| formula | symmetry | functional | remark | result |
|---|---|---|---|---|
| InBi | Cmce | r2SCAN+rVV10 | - | volume of the unit cell (16 atoms) 463.2 Å³ |
| ordered Sn₂.₅Si₁.₅C | R3m, no. 160 | HSE06 | - | unit cell volume (hexagonal axes, 30 atoms) 605.8 Å³; volume per atom 20.19 Å³ |
| MgTi | P-6m2 | MACE-MPA-0 (machine-learned potential) | - | unit-cell volume 116.8 Å³; number of formula units Z 3; volume per atom 19.47 Å³ |
| Li2TiO3 | Imm2 | optB88-vdW | - | unit cell volume 106.1 Å³; number of atoms in the cell 12; volume per atom 8.839 Å³ |
| Sr7Ti2O11 | C2/m | r2SCAN | - | cell volume 594.8 Å³; number of atoms in the cell 40 |
| LiTiPtGa | P4₂/mmc, no. 131 | r2SCAN | - | volume of the unit cell (Z = 2) 115.6 Å³; volume per atom 14.45 Å³ |
| GaAlP₂ | R3m, no. 160 | PET-OMAD-S (machine-learned potential) | - | unit cell volume (hexagonal axes) 243.5 Å³; number of formula units Z 3 |
| CsAsTe₂ | P2₁/c, no. 14 | r2SCAN+rVV10 | - | unit cell volume 611.8 Å³; number of atoms in the cell 16 |
| Ga2SeS | Pmn21 | PBE | doubtful | volume of the conventional unit cell 206.7 Å³; number of formula units Z 2 |
| Si | Cmcm | r2SCAN | - | unit cell volume 59.89 Å³; number of atoms in the cell 4 |
| hexagonal Ti₃Sn | - | LDA | - | unit cell volume 134.5 Å³; number of atoms in the cell 8 |
| CoPdSn₂ | P3̄m1, no. 164 | PET-OMat-S (machine-learned potential) | - | unit-cell volume 75.51 Å³; number of atoms in the cell 4 |
| SrIrZnCd | Cm, no. 8 | r2SCAN+rVV10 | - | conventional cell volume (8 atoms) 191.4 Å³ |
| LaCoIr | Imma | PBEsol | - | volume of the unit cell 203.5 Å³; number of formula units Z 4 |
| ordered Cd₀.₅Zn₀.₅S | P3m1, no. 156 | r2SCAN+rVV10 | - | unit-cell volume (4 atoms) 88.32 Å³ |
| Rb2AgVS4 | Fddd | r2SCAN | - | unit cell volume (64 atoms) 1828 Å³; volume per atom 28.57 Å³ |
| CaPbSe₂ | R3̄m, no. 166 | r2SCAN | - | volume of the unit cell (hexagonal axes, 12 atoms) 336.8 Å³; volume per atom 28.07 Å³ |
| LiInO₂ | P6₃/mmc, no. 194 | MACE-MPA-0 (machine-learned potential) | - | unit cell volume (Z = 2) 112.0 Å³ |
| NaBaNb₂O₆ | P4/mmm, no. 123 | PBEsol | - | unit cell volume (Z = 1) 129.3 Å³ |
| Ir8Zn4GaSi3 | I4/mmm | r2SCAN | - | unit cell volume (Z = 2) 422.4 Å³ |
| Ta₂VSn | Ama2, no. 40 | r2SCAN | - | unit cell volume 281.6 Å³; number of atoms in the cell 16 |
| Ba2MgCdAu4Zn2 | C222 | vdW-DF | - | conventional cell volume 530.8 Å³; number of formula units Z 2 |
| K3LaBr6 | R-3 | HSE06 | - | unit cell volume (hexagonal axes) 1253 Å³; number of atoms in the cell 30 |
| KSrCO3F | P-6m2 | PBEsol | - | volume of the unit cell 111.5 Å³; number of atoms in the cell 7; volume per atom 15.93 Å³ |
| Zn4TeO3 | P-43m | PET-OMAD-S (machine-learned potential) | - | cell volume (Z = 1) 119.4 Å³ |
| WO3 | Pbcn | r2SCAN | - | unit cell volume (Z = 8) 430.6 Å³ |
| InAl₂PN₂ | P3m1, no. 156 | r2SCAN | - | volume of the conventional unit cell 90.49 Å³; number of formula units Z 1 |
| TiNbB | P3m1, no. 156 | PET-MAD-S 1.6 (machine-learned potential) | - | volume of the unit cell (3 atoms) 43.06 Å³ |
| D022 TiAl₃ | - | r2SCAN | - | unit cell volume (Z = 2) 125.2 Å³ |
| ordered Mg₀.₅Zn₀.₅Se | Cm, no. 8 | PET-OMat-S (machine-learned potential) | - | volume of the conventional unit cell (16 atoms) 404.6 Å³ |
| Ca₂BiNbO₆ | C2/m, no. 12 | WC | - | unit-cell volume 278.4 Å³; number of formula units Z 2 |
| Ag₂HgSiSe₄ | Pmn2₁, no. 31 | r2SCAN+rVV10 | - | unit-cell volume 404.6 Å³; number of formula units Z 2; volume per atom 25.29 Å³ |